NaLiGaGe in P-3m1, start: HSE06; G0W0@HSE06 with spin-orbit coupling; G0W0 class margin 0.02 eV; signed inversion gap at the G0W0 level (negative when bands are inverted) 0.02 eV; persistent inversion energy in the single-shot GW approximation 0.02 eV
LiAl2NbN4 in P2/m, start: r²SCAN; G0W0's levels and their symmetry (from r2SCAN, with HSE06's spin-orbit coupling); G0W0 class margin 0.10 eV; signed inversion gap at the G0W0 level (negative when bands are inverted) 0.10 eV